First-principles data

LDA run on Ca5Pd2Bi (I4/mcm) finished: formation energy = -0.72 eV/atom
r2SCAN+U run on Cs2TlNiO4 (#82) finished: density = 6.23 g/cm³, energy above competing phases = 70 meV/atom
AFQMC on cohesion (with the RPA's size correction) run on Li2BeSiO4 (I-4) finished: cohesive energy by AFQMC = 5.70 eV per atom, share of the cohesive energy that comes from correlation = 28 %
r2SCAN run on LiRh(AsO4)F (#2) finished: density = 4.92 g/cm³, energy above competing phases = 47 meV/atom, cohesive energy = 4.35 eV/atom
rev-vdW-DF2 run on AsSCl (#14) finished: net magnetic moment = 0.00 μB/atom
PBEsol, from the optical spectrum run on CaMgCd4 (F-43m), wavelength: 300, thickness: 10 finished: plasma energy of the free electrons = 5.87 eV
r2SCAN run on Li2Au (P6/mmm) finished: net magnetic moment = 0.00 μB/atom
HSE06 run on PaO2H (#225) finished: computed band gap = 1.67 eV